Formula	Space group	Theory	Calculated band gap [eV]
TiWO4	P21/c	r2SCAN+rVV10	0.00
Tl2Hg2PdCl8	C2/m, #12	HSE06	2.92
KBiCl6	R-3m, #166	GW (G₀W₀@HSE06)	3.43
LiTi3Pt2O	Fd-3m	r²SCAN	0.00